Calculated properties

W4Te7S (space group Pm) by rVV10 → volume per atom 26.1 Å³ per atom
CoNi2Ga3 (space group P4/mmm) by DFT (r2SCAN) → volume per atom 11.9 Å³ per atom
wurtzite ZnSe (space group P63mc) by GW (G0W0@r²SCAN) → calculated Eg^dir 2.78 eV, spectral weight of the quasiparticle peak at the VBM 0.79, QP renormalization factor Z_CBM 0.81, calculated band-gap energy (incl. SOC) 2.66 eV, calculated lowest direct energy gap with spin–orbit effects 2.66 eV [experiment: band gap = 2.8 eV (wurtzite)]
BeIn₂Po₄ (space group I4̄) by r²SCAN+rVV10 → volume per atom 34.3 Å³ per atom
YScTa₂Ir₄Sb₄ (space group P2₁), 2 + 2 superlattice by PET-MAD-S 1.6 (machine-learned potential) → ΔEf -0.83 eV/atom
PdTeCl₂ (space group P1̄) by r²SCAN+rVV10 shifted to the HSE06 gap → calculated excess of the optical onset over the energy gap 0.22 eV, E_onset (direct absorption, α = 10/μm) 2.21 eV, α at 589 nm (direct transitions only) 5.6 per μm, theoretical maximum power conversion efficiency of a 0.5 μm thick solar cell from direct absorption 21.7 %
Sn2BiF (space group P21/m) by r²SCAN+rVV10 → volume per atom 27.1 Å³ per atom
intermetallic Zr₂VIn₃ (space group R3̄m) by PET-OMat-S (machine-learned potential) (remark: without LO-TO splitting) → highest phonon wavenumber at q = 0 (without LO–TO splitting) 316 cm-1
Na₂SrHfS₄ (sodium strontium hafnium sulfide) (space group P2/m) by DFT (r2SCAN) → density of states effective mass for electrons 1.1 m₀, 300 K effective density of conduction-band states NC 2.9e+19 cm^-3, E_CB2 − E_CB1 1.49 eV, effective mass (holes) 0.81 m₀, valence band DOS mass 1.5 m₀, NV (300 K) 4.4e+19 cm^-3
intermetallic Eu₂Y₄FeCu (space group Pmc2₁) by PBE+U → magnetization M 1.84 Bohr magnetons per atom
BaIr₂Si₉ (barium iridium silicide) (space group C2/c) by DFT (r2SCAN) → volume per atom 17.4 Å³ per atom
Ca₂Ir₄Ga₃Ge (calcium iridium gallium germanide) (space group P4̄m2) by DFT (r2SCAN) → average Bader charge of Ca 1.46 e, average Bader charge of Ir -1.21 e, average Bader charge of Ga 0.51 e, average Bader charge of Ge 0.39 e
TiV4Mo (space group F-43m) by DFT (LDA) (remark: doubtful: the average over energy may be far from the value at the Fermi level itself, and can even change the other way) → DOS within ~0.2 eV of EF 1.632 states/eV per atom
intermetallic Ni₂In₂Ga (space group Immm) by DFT (r2SCAN) → number of electrons in occupied 3d states per Ni atom 8.9, Ni 3d-band center vs. EF (occupied states) -2.05 eV, number of electrons in occupied 5s states per In atom 1.1, In 5s-band center vs. EF (occupied states) -5.74 eV, number of electrons in occupied 5p states per In atom 2.1, In 5p-band center vs. EF (occupied states) -3.89 eV
Li₂Mg₃Cl₈ (lithium magnesium chloride) (space group C2/m) by DFT (r2SCAN) → distance to the convex hull 14 meV/atom, crystal binding energy relative to isolated atoms 3.56 eV/atom, density ρ 2.23 g cm⁻³
C8H22I6N2Sn2 (space group C2/c) by r²SCAN+rVV10 shifted to the HSE06 gap → E_onset (direct absorption, α = 1/μm) 3.09 eV, calculated excess of the optical onset over the energy gap 0.10 eV, E_onset (direct absorption, α = 10/μm) 3.15 eV, α at 589 nm (direct transitions only) 0.00 per μm, theoretical maximum power conversion efficiency of a 0.5 μm thick solar cell from direct absorption 3.5 %